Simulation summary

Q: What does DFT-PBEsol give for L12 Ni3Fe (Pm-3m)?
A: The unit cell volume is 42.38 Å³, the number of formula units Z is 1 and the volume per atom is 10.60 Å³.